Calculated properties

Crystal, Symmetry, System, Method, Remark, Result, experiment
tetragonal AgMg2InS4, "I-42m, #121", Mg-site Li, r2SCAN with HSE06 band edges, further charges may be stable, no-phonon line energy for electron trapping by the defect in charge state 0 2.02 eV; Franck–Condon relaxation energy on electron trapping by the 0 charge state 0.31 eV; average phonon energy ⟨ħω⟩ for electron trapping at a defect of charge 0 34 meV; lower bound on the electron–phonon coupling strength (Huang–Rhys S) for electron capture at defect charge 0 9.2; classical barrier height Eb for radiationless electron capture at defect charge 0 2.32 eV; emission maximum assuming radiative electron capture by a center of charge 0 1.71 eV, -
hexagonal Ta2HfB6, "P6/mmm, #191", -, r²SCAN, -, N(E) within ~0.2 eV of EF 0.247 states/eV per atom, -
orthorhombic yttrium sesquisulfide, "Pnma, #62", "S-site P, on the 4c site with fractional coordinates (0.12, 0.25, 0.94)", HSE, -, ε(+/3+) − Ev 0.54 eV; Ec − ε(+/3+) 0.91 eV; ε(-/+) − Ev 1.24 eV; Ec − ε(-/+) 0.21 eV, -
monoclinic C14H10O4S2, "C2/c, #15", -, r2SCAN+rVV10, -, density of states effective mass for electrons 5.4 m_e; effective density of states in the conduction band at room temperature 3.2e+20 cm⁻³; gap to the next-higher conduction band 0.00 eV; hole effective mass 2.7 m_e; hole density-of-states effective mass 5.2 m_e; Nv at room temperature 3e+20 cm⁻³, -
monoclinic Rb2ThUN4, "P2/m, #10", -, r2SCAN shifted to the HSE06 gap+SOC, -, "refractive index (589 nm, nearly ⊥ ab plane) 2.26; index of refraction for b-polarized light (589 nm) 2.79; real part of the refractive index at 589 nm with the electric field 4° off the a axis 2.83", -
Ca3(AsO4)2, R-3m, -, r²SCAN, -, effective hole mass parallel to the ab plane 2.7 m_e; effective hole mass along the crystallographic c axis 5.3 m_e, -
monoclinic SrY2PtO6, "P21/c, #14", -, r²SCAN, -, E_hull 126 meV per atom; cohesive energy per atom 5.97 eV atom⁻¹; volumetric mass density 6.70 g/cc; heat of formation with spin-orbit effects included -2.706 eV atom⁻¹, -
triclinic C18H20Ag2N4O6S2, "P-1, #2", -, r2SCAN+rVV10 shifted to the HSE06 gap, -, long-wavelength refractive index 1.78; electronic contribution to the dielectric constant 3.17; index of refraction at 589 nm 1.82; zero-frequency electronic birefringence Δn(0) 0.257; refractive-index anisotropy at 589 nm 0.289; Abbe's number 27, -
triclinic NaCrV4O12, "P-1, #2", -, r2SCAN+U, -, volumetric mass density 3.86 g/cc; energy above the lowest-energy combination of other phases 23 meV per atom, -
trigonal K3AmSb2O6, "P-3m1, #164", -, r2SCAN shifted to the HSE06 gap, -, long-wavelength refractive index 1.84; electronic contribution to the dielectric constant 3.37; index of refraction at 589 nm 1.89; zero-frequency electronic birefringence Δn(0) 0.074; refractive-index anisotropy at 589 nm 0.096; Abbe's number 15, -
ZnCo2Te4, Fd-3m, -, r²SCAN, -, average volume per atom 23.1 Å³/atom, -
tetragonal Zr2RuPdSb2, "I-42d, #122", 600 K, r²SCAN, -, a-axis κph within one 100 nm crystallite 4.7 W m-1 K-1; lattice thermal conductivity κL of an individual 100 nm crystallite along the b axis 4.7 W m-1 K-1; intragranular κ_lat along the c axis (grain size 100 nm) 4.6 W m-1 K-1, -
orthorhombic La2PdSi3, "Pmm2, #25", (001)-plane biaxial strain: +2%, HSE, -, theoretical bandgap energy 0.00 eV, -
tetragonal zirconium oxide, -, interstitial Ru atom, HSE, further charges may be stable, no-phonon line energy for electron trapping by the defect in charge state +3 3.56 eV; Franck–Condon relaxation energy on electron trapping by the +3 charge state 0.95 eV; average phonon energy ⟨ħω⟩ for electron trapping at a defect of charge +3 70 meV; lower bound on the electron–phonon coupling strength (Huang–Rhys S) for electron capture at defect charge +3 13.6; classical barrier height Eb for radiationless electron capture at defect charge +3 1.81 eV; emission maximum assuming radiative electron capture by a center of charge +3 2.62 eV, -
hexagonal HoAgSn, "P63mc, #186", -, r2SCAN+SOC, "The undoped crystal's own electrons and holes change the coefficient by 10 μV/K or more up to 10²⁰ per cm³ at 300 K, up to 10²⁰ at 600 K and up to 10²¹ at 900 K, and the second set's often at heavier doping and lower temperature too. Those values, of which some even have their sign reversed, hang on the overlap, and on giving electrons and holes the same relaxation time. r2SCAN can close a real gap. In the DFT code and without spin-orbit coupling, HSE06 gives these bands no gap", Seebeck coefficient S of the undoped material at room temperature -14 μV/K; Seebeck coefficient S of the undoped material at 600 K -25 μV/K; Seebeck coefficient S of the undoped material at 900 K -31 μV/K, -
rhombohedral NaBa3BiO6, "R-3c, #167", holes, r2SCAN+SOC, -, "Seebeck coefficient (1e+18 cm⁻³ doping, 600 K) 778 μV/K; Seebeck coefficient (1e+19 cm⁻³ doping, 600 K) 580 μV/K; Seebeck coefficient (1e+20 cm⁻³ doping, 600 K) 382 μV/K; Seebeck coefficient (1e+21 cm⁻³ doping, 600 K) 190 μV/K", -
Ta(110)/Ta2O5(111), -, -, r2SCAN+rVV10 with HSE06 band edges, -, Ec − EF at the interface 0.485 eV, "Ta on Ta2O5: Schottky barrier for electrons 1.1 eV (film, 298 K, gas-anodized oxide, Schottky emission)"
GeSi13, C2, "neutral H interstitial, 56-atom cell, Ge-rich", HSE, doubtful: it includes the strain energy of another functional's geometry, E_f 1.84 eV, -
triclinic Ba11Ta6S26, "P1, #1", -, r2SCAN+rVV10, -, shear modulus μ 16.4 GPa; modulus of elasticity in tension 43.5 GPa; Poisson's ratio σ 0.32; volumetric mass density 5.04 g/cc; bulk modulus under hydrostatic loading 40.3 GPa; A^U 1.3, -
LaNi4Ga6, P-6m2, -, r²SCAN, -, average volume per atom 15.0 Å³/atom, -
tetragonal Sc2TiN3, "I4/mmm, #139", -, r²SCAN, -, heat of formation -2.08 eV atom⁻¹, -
MgRh2ZnGa2, P-3m1, -, r²SCAN, -, unscreened Drude plasma energy 6.27 eV; lowest principal unscreened plasma frequency 5.65 eV; energy of the lowest-lying plasmon 17.43 eV; −ε′/ε″ (633 nm) 0.13; opaque-surface solar absorptance α_sol 38 %; visible light transmittance of a 10 nm film 35 %, -
orthorhombic Ir4Ga8Si, "Cmce, #64", temperature: 300, Boltzmann equation in the hybrid HSE06, -, "orientation-averaged phonon thermal conductivity at room temperature calculated with the HSE06 hybrid functional 4.5 W m-1 K-1; lattice thermal conductivity along the least conductive direction at room temperature (BTE, HSE06) 4.33 W m-1 K-1; κL,max/κL,min at room temperature (HSE06, BTE) 1.06; average fractional linewidth Γ/ω at room temperature from the HSE06 phonon BTE 1.43 %; relative weight of the Wigner coherence term in κ_lat at room temperature (BTE with the HSE06 hybrid functional) 8.65 %", -
tetragonal CdHg2Zn2Se5, "I-4m2, #119", "+2% (001) biaxial strain, out-of-plane dimension fixed", GGA-PBEsol, -, strain energy 7.321 meV per atom; average in-plane stress (tensile positive) 2.163 GPa, -